Simulation summary

Task: estimate the r2SCAN+rVV10 result for P42/nmc Nb4O5(201) on R-3m Th3N4(0001).
Answer: shortest distance across 2.09 Å and interface dipole 0.46 eV